1. tetragonal Mo$_3$B$_2$(100) on orthorhombic ThS$_2$(001), fit 2: r2SCAN+rVV10 shortest distance across the interface 2.38 Å, interfacial dipole shift 0.853 eV
2. barium indium antimonide BaInSb (Cm): r2SCAN with spin–orbit coupling E$_g$ (r2SCAN+SOC) 0.36 eV
3. sodium strontium cadmium arsenide Na$_2$SrCdAs$_2$ (Pmc2$_1$): r2SCAN+rVV10 Cd 4d orbital occupancy per atom 10, VBM-referenced center of mass of the occupied Cd 4d partial DOS -8.63 eV, As 4s orbital occupancy per atom 1.8, VBM-referenced center of mass of the occupied As 4s partial DOS -9.90 eV, As 4p orbital occupancy per atom 4.8, VBM-referenced center of mass of the occupied As 4p partial DOS -1.57 eV
4. zirconium nitride Zr$_2$N (P$\bar{3}$m1): r²SCAN imaginary part of the interband dielectric function at 3 eV 11, imaginary part of the interband dielectric function at 5 eV 8.4
5. cadmium cobalt chloride CdCoCl$_4$ (C2/m): r2SCAN+U+rVV10 Cd 4d orbital occupancy per atom 10, VBM-referenced center of mass of the occupied Cd 4d partial DOS -6.67 eV, Co 3d orbital occupancy per atom 7.2, VBM-referenced center of mass of the occupied Co 3d partial DOS -2.79 eV, Cl 3p orbital occupancy per atom 5.6, VBM-referenced center of mass of the occupied Cl 3p partial DOS -1.82 eV
6. Sc$_2$ZrIr$_2$ intermetallic (P$\bar{3}$m1): r²SCAN CIELAB lightness L* 78, CIELAB a* -2, CIELAB yellow-blue coordinate b* 3, chroma C* 4
7. Ba$_2$NiZn intermetallic (R3m): GGA-PBEsol incompressibility 18 GPa
8. potassium lead plutonium chloride K$_2$PbPuCl$_8$ (Pmmm): r2SCAN+rVV10 theoretical band gap E$_g$ 0.52 eV
9. potassium vanadium bromide K$_6$VBr$_8$ (Fm$\bar{3}$m): r2SCAN+U+rVV10 formation energy relative to the convex hull 25 meV per atom, crystallographic density D$_x$ 2.87 g/cm3
10. rubidium cadmium bromide Rb$_4$Cd$_3$Br$_{10}$ (I4/mmm): r2SCAN+rVV10 electron band mass 0.36 m_e
11. Ca2FeSbO6 (I4/m): HSE theoretical min. direct gap 3.79 eV, bandgap calculated with spin–orbit coupling (SOC) 3.54 eV
12. NaK$_2$H$_2$F (Cm), -1.2% biaxial strain in the (001) plane: PBEsol+D3(BJ) theoretical lowest direct bandgap 3.411 eV
13. thallium lead iodide (Cmcm): HSE theoretical band gap E$_g$ 2.76 eV [measured: band gap = 2.3 eV]
14. Hf3Be4C5 (R-3m): r²SCAN shear modulus of elasticity 203 GPa, Young's modulus E 470 GPa
15. LiNbO2 (P63/mmc): r2SCANh theoretical lowest direct bandgap 2.390 eV
16. Y$_5$GeTe$_5$ (C2/m): r2SCAN+rVV10 Y-4d N(E$_F$) per eV per Y atom 0.41, Ge-4s N(E$_F$) per eV per Ge atom 0.001, Ge-4p N(E$_F$) per eV per Ge atom 0.070, Te-5s N(E$_F$) per eV per Te atom 0.001, Te-5p N(E$_F$) per eV per Te atom 0.040
17. HfGeS4 (Cmc21), at 600 K: r2SCAN+rVV10 median v$_g$ of heat-carrying phonons along the direction of lowest κ 1.3 km s⁻¹, median heat-carrier lifetime in the least thermally conductive direction 37 ps
18. P2/c GdTaO4(001) on P-4m2 AlGaAs2(112) [zincblende (110)]: r2SCAN+rVV10 with HSE06 band edges (remark: 4f levels left out) ΔE$_v$ (GdTaO$_4$ relative to AlGaAs$_2$) -3.69 eV, ΔE$_c$ (GdTaO$_4$ relative to AlGaAs$_2$) 0.16 eV
19. V3Te (Pm-3n): r²SCAN V-3d N(E$_F$) per eV per V atom 0.76, Te-5s N(E$_F$) per eV per Te atom 0.004, Te-5p N(E$_F$) per eV per Te atom 0.048
20. V6NiSb (Pm-3): r²SCAN CIELAB lightness L* 84, CIELAB a* 2, CIELAB yellow-blue coordinate b* 5, chroma C* 5
21. Mn$_2$RuRh intermetallic (P4/mmm): r²SCAN CIELAB lightness L* 79, CIELAB a* 3, CIELAB yellow-blue coordinate b* 5, chroma C* 6
22. boron nitride, interstitial Fe diffusion, hexagonal, 1+ charge state, unpaired electrons: 3: CCSD(T) embedded in RPA+ (remark: this method missed its lab check) diffusion barrier in the (0 0 1) plane 0.48 eV
23. strontium niobium oxide Sr$_3$Nb$_2$O$_7$ (I4/mmm): r²SCAN absorption cross section per unit volume of a small sphere in water from 400 to 700 nm 5.8 μm²/μm³, absorption cross section per unit volume of a small sphere in water from 700 to 1350 nm 46 μm²/μm³
24. silver chromium tin sulfide AgCrSnS$_4$ (Imma), (1 1 0) facet, half a plane of Ag termination above S: r²SCAN offset of occupied surface levels above the VB edge 0.26 eV, isotropic surface stress f (tensile positive) 1.0 N/m